Simulation summary

Ru3OsAl8 (Immm) by PBEsol → mean distance from Ru to its 14 nearest neighbours 2.781 Å